{"formula": "β-Al2Te3", "sg": "P21/c", "xc": "r²SCAN+rVV10", "E_form [eV atom⁻¹]": -0.53, "experiment": "Al2Te3 (phase not stated): formation enthalpy -78 kcal/mol (298 K, combustion microbomb calorimetry)"}